First-principles data

Crystal; Space group; Case; Method; Remark; Result
In₃Y₂CeTe₆; C2/m; -; r²SCAN+rVV10; -; "energy above hull 33 meV/atom; cohesive energy 4.14 eV/atom; density 5.79 g/cm³"
InZr₅; Cmmm; -; DFT (r2SCAN); -; bulk modulus 96 GPa
ScKFr₂I₆; Fm3̄m; -; SCAN+rVV10; -; computed band gap 2.71 eV
Pd₄RhTi₅; P4/mmm; vanadium at the titanium position (site 1 of 3), 1-in-20 replacement; DFT (r2SCAN); doubtful: the cells may be in different spin or electronic states, so their differences needn't come from the stated change; substitution energy -0.28 eV